compound  symmetry  functional  S_vib at 50 K [J/(mol K)]  S_vib at 100 K [J/(mol K)]  S_vib at 200 K [J/(mol K)]  S_vib at 298 K [J/(mol K)]  S_vib at 600 K [J/(mol K)]  S_vib at 1000 K [J/(mol K)]
CaTa2O6  C2/m  r2SCAN  12.6  46.8  119.7  180.9  314.1  422.1
orthorhombic Cl3CsPd  No. 72  r2SCAN+rVV10  45.0  94.5  163.0  208.5  293.0  356.0
rhombohedral CrGeSe3  No. 148  r2SCAN+rVV10  17.0  54.5  119.5  164.0  248.0  311.0
triclinic CuO8S2Sr  No. 2  r2SCAN  20  70  158  229  391  529
rhombohedral lithium hexafluoroantimonate (LiSbF6)  No. 148  r2SCAN  17.6  55.2  128.0  187.2  310.4  408.0
rhombohedral I6KTl2U  No. 146  r2SCAN+U  198  346  512  610  784  911
rhombohedral silver indium sulfide (AgInS2)  No. 166  r2SCAN  24.4  61.6  116.8  153.6  221.6  272.0
RbLu(SO4)2  P2/c  r2SCAN  28  82  174  246  407  546
Ni3Ti-type Pt3Ti  -  r2SCAN  16.4  54.0  111.6  148.8  217.2  268.0
cubic Cr3IrN  No. 221  r2SCAN  9.0  38.0  90.5  130.0  208.5  270.0
cubic CCo2Nb4  No. 227  r2SCAN  11.2  51.8  130.9  189.0  301.7  389.2
cubic MgS2  No. 205  r2SCAN  3.3  16.8  48.3  72.9  121.5  158.7
tetragonal F5NaORb2V  No. 107  r2SCAN+U  27  90  200  281  442  566
LiSrFeF6  P21/c  r2SCAN+U  17.1  60.3  149.4  220.5  363.6  475.2
half-Heusler RuSbV  No. 216  r2SCAN  7.2  26.4  63.6  90.0  140.1  177.9
Ba2Ta2O7  Cmcm  r2SCAN  24  77  178  258  427  561
hexagonal InY2  No. 194  r2SCAN  20.4  54.9  101.1  129.9  181.5  219.6
triclinic MgO6TaV2  No. 1  r2SCAN+U  7  32  102  169  317  439
orthorhombic ordered In0.5Ga0.5N  No. 26  r2SCAN  2.6  10.0  25.4  38.6  68.0  92.2
cubic K2N6NiO12Sr  No. 202  r2SCAN+U  53  174  374  517  818  1069
tetragonal C4NbTi4  No. 87  r2SCAN  3.6  21.6  77.4  133.2  263.7  371.7
monoclinic CaO3P  No. 14  r2SCAN  6.0  23.5  61.0  92.0  161.5  220.0
trigonal LiCAF (LiCaAlF6)  No. 163  r2SCAN  9.0  39.6  114.3  179.1  316.8  427.5
Na6MnTe4  P63mc  r2SCAN+rVV10  82  202  367  472  660  800